* HgCdTe2 in P-4m2, Te on Hg's site: DD-RSH-CAM (remark: further charges may be stable) transition level above valence band (+2/+1) 0.24 eV, transition level below conduction band (+2/+1) 0.72 eV, transition level above valence band (+1/0) 0.41 eV, transition level below conduction band (+1/0) 0.55 eV
* stannite Cu2ZnGeSe4 in I-42m, #121, vacant copper site: HSE06 transition level above valence band (0/-1) 0.04 eV, transition level below conduction band (0/-1) 0.89 eV
* Ag2HgGeSeS3 in Cm, #8, vacant sulfur site, Wyck. 4b, frac. coords. 0.37 0.28 0.25: DD-RSH-CAM (remark: further charges may be stable) transition level above valence band (+2/0) 0.83 eV, transition level below conduction band (+2/0) 0.49 eV
* AgGaTeSe in Cc, #9, magnesium replacing gallium: r2SCAN+rVV10 with HSE06 band edges transition level above valence band (0/-1) 0.03 eV, transition level below conduction band (0/-1) 1.26 eV
* GeS2 in I-42d, #122, vacant sulfur site: DD-RSH-CAM transition level above valence band (+2/0) 1.31 eV, transition level below conduction band (+2/0) 3.12 eV, transition level above valence band (0/-1) 2.86 eV, transition level below conduction band (0/-1) 1.57 eV, transition level above valence band (-1/-2) 3.00 eV, transition level below conduction band (-1/-2) 1.42 eV
* wurtzite GaN in P63mc, Cd on Ga's site next to In on Ga's site: HSE06 transition level above valence band (+1/0) 0.03 eV, transition level below conduction band (+1/0) 3.17 eV, transition level above valence band (0/-1) 0.52 eV, transition level below conduction band (0/-1) 2.68 eV
* Mg3HgO4 in Cmmm, Al on Mg's site, site 2a at 0 0 0: HSE06 transition level above valence band (+1/0) 2.15 eV, transition level below conduction band (+1/0) 0.00 eV
* YOF in Pnma, #62, interstitial yttrium: HSE06 transition level above valence band (+3/+2) 4.18 eV, transition level below conduction band (+3/+2) 2.48 eV, transition level above valence band (+2/+1) 4.56 eV, transition level below conduction band (+2/+1) 2.10 eV, transition level above valence band (+1/0) 5.70 eV, transition level below conduction band (+1/0) 0.96 eV
* CuAsO4 in C2/m, #12, hydrogen interstitial: r2SCAN+rVV10 with HSE06 band edges transition level above valence band (+1/0) 1.50 eV, transition level below conduction band (+1/0) 0.65 eV
* alpha-quartz SiO2 in P3221, #154, vacant oxygen site neighboring a hydrogen interstitial: HSE06 (remark: v_O–H_i(+3) is lower with its parts further apart; v_O–H_i(+3) may not be converged) transition level above valence band (+3/+1) 1.21 eV, transition level below conduction band (+3/+1) 6.57 eV
* amorphous La0.2Al0.2O0.6, gallium replacing lanthanum, averaged over sites: r2SCAN (remark: the same calculation in HSE06 failed its lab check; a learned potential made the glass) transition level above valence band (+1/0) 0.19 eV, transition level above valence band (0/-1) 3.42 eV, transition level above valence band (-1/-2) 2.78 eV, transition level above valence band (0/-2) 3.10 eV
* Zn7P10 in Fdd2, O on P's site, site 16b at 0.08 0.25 0.21: HSE06 transition level above valence band (+1/-1) 1.59 eV, transition level below conduction band (+1/-1) 0.53 eV